First-principles data

calcium orthoborate (Ca3(BO3)2) [R-3c, #167], V_B, defect formation energy minimized over growth conditions; r2SCAN with HSE06 band edges; formation energy in the +2 charge state with the Fermi level at the valence band maximum: 0.42 eV; formation energy in the +1 charge state with the Fermi level at the valence band maximum: 1.19 eV; formation energy in the 0 charge state with the Fermi level at the valence band maximum: 3.53 eV; formation energy in the -1 charge state with the Fermi level at the valence band maximum: 5.88 eV; formation energy in the -2 charge state with the Fermi level at the valence band maximum: 8.94 eV; formation energy in the -3 charge state with the Fermi level at the valence band maximum: 12.08 eV
La2NiBi [Pnma, #62]; r2SCAN+rVV10; computed Eg: 0.0 eV
Ta3RuAl2C [Fd-3m]; r²SCAN; Ta 5d PDOS per atom integrated over occupied states: 3.9; occupied Ta 5d band center relative to the Fermi level: -2.93 eV; Ru 4d PDOS per atom integrated over occupied states: 7.5; occupied Ru 4d band center relative to the Fermi level: -2.73 eV; Al 3p PDOS per atom integrated over occupied states: 2.3; occupied Al 3p band center relative to the Fermi level: -3.44 eV
GdHAt2 [P63/mmc]; r2SCAN+rVV10; largest on-site spin moment (sphere-integrated): 6.91 Bohr magnetons
MnNiCu2 [I4/mmm, #139]; HISS; mean atomic volume: 13 Å3/atom
Mg2VO3 [C2/m, #12]; r2SCAN+U; G: 124 GPa; E-modulus: 300 GPa
SrPd2SnSi [P4/nmm, #129]; PBEsol+SOC; energy below which phonons contribute half of the electrical resistivity at 77 K: 7.5 meV
TaMn2Ga5 [I4/mmm]; r²SCAN; computed band gap in the presence of spin-orbit coupling: 0.00 eV
Sc5Al3N8 [P4mm, #99]; r2SCAN+D3(BJ)-ATM; computed minimum vertical band gap: 0.619 eV
Li3Mg2PuO6 [C2/m, #12]; r²SCAN; computed Eg: 1.3 eV
TiN(100) on a Cs2S(100) substrate; r2SCAN+rVV10; minimum interfacial distance: 3.31 Å; interface dipole potential step ΔV: 0.885 eV
BaLu2O4 [Cmcm, #63]; r²SCAN; net magnetization: 0.0 Bohr magnetons per atom
YAuSnTe3 [P21/m, #11]; r2SCAN+rVV10; VB1–VB2 splitting: 0.18 eV
Y2CuAl [P4/mmm, #123]; r²SCAN; average Bader volume of Y: 17.2 Å3; average Bader volume of Cu: 24.9 Å3; average Bader volume of Al: 29.8 Å3
Rh3Zn2Sn [P-3m1, #164]; r²SCAN; elastic stiffness C11: 312 GPa; elastic stiffness C12: 138 GPa; elastic stiffness C13: 126 GPa; elastic stiffness C33: 320 GPa; elastic stiffness C44: 73.4 GPa; elastic stiffness C14: 17.0 GPa
cubic lutetium pyrogermanate; r²SCAN; Lu RMS displacement per axis at 0 K: 0.032 Å; Ge RMS displacement per axis at 0 K: 0.031 Å; O RMS displacement per axis at 0 K: 0.050 Å
La2Ni2O5 [C2/c, #15]; HSE; high-frequency dielectric constant ε∞: 4.98; refraction index: 2.23; birefringence: 0.065; electronic zero-frequency reflectivity R(0): 0.145; high-frequency polarizability α∞: 15.6 Å³ per formula unit
SrYAgS3 [Cmcm, #63]; HSE; computed Eg: 2.7 eV
ZrCoBC [P4/nmm]; r²SCAN; elastic stiffness C11: 411 GPa; elastic stiffness C12: 165 GPa; elastic stiffness C13: 153 GPa; elastic stiffness C33: 421 GPa; elastic stiffness C44: 113 GPa; elastic stiffness C66: 191 GPa
MnAsS4 [C2/m, #12], (100) surface plane, outermost layer 2 S, subsurface MnAs; r2SCAN+rVV10; outward relaxation of surface S atoms relative to the slab center: 0.00 Å
Ag2B2TeS3 [C2, #5]; r²SCAN; mean atomic volume: 18 Å3/atom
La3O4At [P4/mmm]; PET-MAD-S 1.6 (machine-learned potential); lowest zone-center optical phonon frequency (negative if imaginary): 40.33 cm-1
YBiTe [P4/nmm, #129]; r2SCAN+rVV10; elastic stiffness C11: 110 GPa; elastic stiffness C12: 65.1 GPa; elastic stiffness C13: 27.3 GPa; elastic stiffness C33: 114 GPa; elastic stiffness C44: 25.7 GPa; elastic stiffness C66: 66.4 GPa
YCo2P2 [P4/nmm, #129]; r²SCAN (remark: metallic, and in good metals electrons carry most of the heat); ratio of bulk modulus to shear modulus: 1.84; longitudinal acoustic velocity: 6.64 km/s; transverse sound velocity: 3.73 km/s; average sound velocity: 4.15 km/s; ΘD: 515 K; κL,min: 1.4 W m-1 K-1